- cubic Be3Mn4Si3O12S (P-43n, no. 218): vdW-DF-cx spin moment of Mn 3.90 μB